First-principles data

With DFT (r2SCAN), we obtain for rhombohedral GaNa2Pt3 (R-3m) a CIELAB lightness of 79, a redness (a*) of 2, a b* of 3 and a CIE 1976 a,b chroma of 4.
With r2SCAN+U, we obtain for CaWF5 (P21/c) an electric field gradient Vzz at Ca of -3.02 ×10²¹ V/m², an electric field gradient asymmetry η at the calcium nucleus of 0.63, a magnitude of e²qQ/h at the Ca site of 2.98 MHz, a highest-frequency Ca NQR line of 0.612 MHz, an electric field gradient Vzz at W of 19.8 ×10²¹ V/m² and an electric field gradient asymmetry η at the tungsten nucleus of 0.22.
With r2SCAN+rVV10, we obtain for monoclinic C6H8KNO4 (C2/c) an electron effective mass along the b axis of 4.9 m0.
With DFT (r2SCAN), we obtain for orthorhombic K5LaO4 (Immm) a formation energy of -1.8 eV per atom.
Calculations on orthorhombic C5H6AgN3O2 (Fdd2) with r2SCAN+rVV10 yield an elastic stiffness constant C11 of 118 GPa, an elastic stiffness constant C12 of 22.1 GPa, an elastic stiffness constant C13 of 19.4 GPa, an elastic stiffness constant C22 of 26.5 GPa, an elastic stiffness constant C23 of 7.9 GPa and an elastic stiffness constant C33 of 24.1 GPa.
Calculations on a (1 0 4)-oriented surface of tetragonal AlCu2Ni (P4mm) (non-spin-polarized) with DFT (r2SCAN) yield an E_surf of 1.7 J/m^2.
Calculations on rhombohedral As2In4NSb (R3m) with DFT-PBEsol yield a mean atomic volume of 26 Å³ per atom.
With r2SCAN with HSE06 band edges, we obtain for a Sc vacancy in cubic double perovskite Ba2O6ScTa (at the defect's most favorable μ limit) a formation energy (charge 0, Fermi level at VBM) of 4.81 eV and a formation energy (charge -3, Fermi level at VBM) of 7.66 eV.
Calculations on orthorhombic F6Hg2Ta (Cmmm) with r2SCAN+rVV10 yield a spectral width of the hyperbolic regime of 2.93 eV and an average interband dielectric loss factor ε″ over the 800–2500 nm band of 0.00.
With DFT (r2SCAN), we obtain for orthorhombic Mg6NiRh5 (Immm) an elastic stiffness constant C11 of 217 GPa, an elastic stiffness constant C12 of 92.8 GPa, an elastic stiffness constant C13 of 60.1 GPa, an elastic stiffness constant C22 of 184 GPa, an elastic stiffness constant C23 of 91.4 GPa and an elastic stiffness constant C33 of 218 GPa.
With r2SCAN+rVV10, we obtain for trigonal germanium monosulfide (P3m1) (evaluated at temperature T = 300 K) a cutoff frequency for 50% of the phonon heat transport in 100 nm grains of 72 cm^-1 and a cutoff frequency for 90% of the phonon heat transport in 100 nm grains of 114 cm^-1.
With hybrid DFT (HSE06), we obtain for monoclinic STe3Tl6 (C2/m) a computed band gap with SOC of 0.00 eV.